Simulation summary

* orthorhombic ZnSiN₂ in No. 33, +1% biaxial strain in the (001) plane: HSE06 hybrid DFT computed band gap 4.71 eV